Calculations on Mo vacancy in wolframite-type MgMoO4 [P2/c] with r²SCAN with HSE06 band edges yield a transition level above valence band (+4/+3) of 0.17 eV, a transition level below conduction band (+4/+3) of 3.78 eV, a transition level above valence band (+3/+2) of 0.54 eV, a transition level below conduction band (+3/+2) of 3.41 eV, a transition level above valence band (+2/+1) of 0.55 eV and a transition level below conduction band (+2/+1) of 3.40 eV. With HSE, we obtain for an O self-interstitial (O$_{i}$) in xenotime-type ScAsO$_{4}$ a transition level above valence band (+3/+2) of 0.29 eV, a transition level below conduction band (+3/+2) of 5.71 eV, a transition level above valence band (+2/+1) of 1.42 eV, a transition level below conduction band (+2/+1) of 4.58 eV, a transition level above valence band (+1/0) of 1.55 eV and a transition level below conduction band (+1/0) of 4.45 eV. Calculations on an As atom occupying a Se lattice site (As$_{Se}$) in Si$_{2}$Se [No. 63] with HSE yield a transition level above valence band (0/-1) of 0.45 eV and a transition level below conduction band (0/-1) of 0.05 eV. Calculations on C on O's site in Dy2O3 [Ia-3] with HSE (remark: 4f levels left out) yield a transition level above valence band (-1/-2) of 4.10 eV and a transition level below conduction band (-1/-2) of 1.38 eV. With r²SCAN with HSE06 band edges, we obtain for Zr on La's site in LaZn3As3 [Pnma] (remark: further charges may be stable) a transition level above valence band (+1/0) of 0.41 eV and a transition level below conduction band (+1/0) of 0.03 eV. Calculations on C on O's site in monoclinic ZrO2 [P21/c] (site 4e at 0.05 0.76 0.02) with r²SCAN with HSE06 band edges yield a transition level above valence band (+4/+3) of 2.34 eV, a transition level below conduction band (+4/+3) of 2.87 eV, a transition level above valence band (+1/-1) of 2.80 eV, a transition level below conduction band (+1/-1) of 2.41 eV, a transition level above valence band (-1/-2) of 2.83 eV and a transition level below conduction band (-1/-2) of 2.38 eV. With HSE, we obtain for an Ag interstitial defect (Ag$_{i}$) in melt-quenched amorphous La$_{18.18}$Hf$_{18.18}$O$_{63.64}$ (mean over sites) (remark: this method failed its lab check; a learned potential made the glass) a transition level above valence band (0/-1) of 3.55 eV, a transition level below conduction band (0/-1) of 1.78 eV, a transition level above valence band (+1/-1) of 3.86 eV and a transition level below conduction band (+1/-1) of 1.47 eV. Calculations on B on C's site in Al4CO4 [Cmc21] with HSE (remark: further charges may be stable) yield a transition level above valence band (+1/0) of 1.30 eV, a transition level below conduction band (+1/0) of 3.89 eV, a transition level above valence band (0/-1) of 2.73 eV and a transition level below conduction band (0/-1) of 2.46 eV. With HSE, we obtain for a C interstitial defect (C$_{i}$) in melt-quenched amorphous Si$_{33.33}$O$_{66.67}$ (mean over sites) (remark: this method failed its lab check; a learned potential made the glass; HSE06 spreads holes too much in silica) a transition level above valence band (+2/+1) of 2.83 eV, a transition level below conduction band (+2/+1) of 4.66 eV, a transition level above valence band (+1/0) of 2.59 eV, a transition level below conduction band (+1/0) of 4.90 eV, a transition level above valence band (0/-1) of 6.01 eV and a transition level below conduction band (0/-1) of 1.49 eV. With r²SCAN with HSE06 band edges, we obtain for interstitial Si in akimotoite (MgSiO3) [R-3] a transition level above valence band (+1/0) of 6.37 eV, a transition level below conduction band (+1/0) of 1.77 eV, a transition level above valence band (0/-2) of 7.00 eV and a transition level below conduction band (0/-2) of 1.14 eV. With HSE, we obtain for Se vacancy in CuGaSeS [I212121] a transition level above valence band (+2/0) of 0.19 eV and a transition level below conduction band (+2/0) of 1.55 eV. With HSE, we obtain for a C atom occupying an As lattice site (C$_{As}$) in Ba$_{2}$GeAs$_{2}$ [No. 14] (site 4e at 0.24 0.6 0.66) a transition level above valence band (0/-1) of 0.43 eV and a transition level below conduction band (0/-1) of 0.48 eV. With r²SCAN with HSE06 band edges, we obtain for a Gd atom occupying a Sr lattice site (Gd$_{Sr}$) in V$_{3}$Sr$_{5}$O$_{12}$F [No. 176] (site 6h at 0.01 0.25 0.25) (remark: further charges may be stable; 4f levels left out) a transition level above valence band (+1/0) of 4.58 eV. With HSE, we obtain for a F atom occupying an O lattice site (F$_{O}$) in Ta$_{2}$O$_{9}$Te$_{2}$ [No. 14] (site 4e at 0.28 0.07 0.91) (remark: further charges may be stable) a transition level above valence band (+1/-1) of 3.75 eV and a transition level below conduction band (+1/-1) of 0.93 eV. Calculations on a Mg atom occupying an Y lattice site (Mg$_{Y}$) in M'-type TaYO$_{4}$ with HSE yield a transition level above valence band (+3/+2) of 0.51 eV and a transition level below conduction band (+3/+2) of 5.16 eV. With r²SCAN+rVV10 with HSE06 band edges, we obtain for a Co atom occupying a Te lattice site (Co$_{Te}$) in PtTeSe$_{4}$ [No. 12] a transition level above valence band (0/-1) of 0.01 eV and a transition level below conduction band (0/-1) of 0.42 eV.